* NbMnGe in P-62m, #189: PBEsol unit cell volume 127.0 Å³, number of atoms in the cell 9
* Cu2MgSiS4 in Pmn21, #31: r²SCAN volume of the unit cell 298.1 Å³, number of formula units Z 2
* TaNb5P6 in Amm2, #38: PET-OMat-S (machine-learned potential) cell volume 387.7 Å³, number of formula units Z 2
* HfZn3 in Pm-3m, #221: optB88-vdW volume of the conventional unit cell (Z = 1) 65.53 Å³, volume per atom 16.38 Å³
* FrNdSe2 in R-3m: r2SCAN+rVV10 cell volume (hexagonal axes) 420.0 Å³, number of formula units Z 3
* Nb2CrMn in Fm-3m: r²SCAN unit-cell volume 230.5 Å³, number of formula units Z 4
* GaO(NO3) in Pca21, #29: r2SCAN+rVV10 cell volume V (24 atoms) 276.5 Å³
* K2MnBi2 in Ibam, #72: r²SCAN unit-cell volume (20 atoms) 778.2 Å³
* LaPdIrGe2 in I-4m2: SevenNet-0 (machine-learned potential) volume of the conventional unit cell 194.7 Å³, number of atoms in the cell 10
* SrHfH6 in R-3m: PET-OMat-S (machine-learned potential) unit-cell volume (hexagonal axes, 24 atoms) 203.7 Å³
* Y(NH3)5(BH4)3 in P63, #173: r2SCAN+rVV10 cell volume V 666.7 Å³, number of formula units Z 2
* Rb2PdF3Cl in Amm2, #38: optB88-vdW cell volume (14 atoms) 307.2 Å³
* RhIn2 in P4/mmm, #123: vdW-DF-cx cell volume V 63.90 Å³, number of atoms in the cell 3
* CuAl7 in C2/m, #12: r²SCAN unit cell volume 244.1 Å³, number of atoms in the cell 16
* Pb4BiSbBr2 in P2/m: vdW-DF2 unit cell volume (8 atoms) 307.5 Å³, volume per atom 38.43 Å³
* AlOSCl5 in P21/m: r2SCAN+D4 volume of the conventional unit cell 471.4 Å³, number of formula units Z 2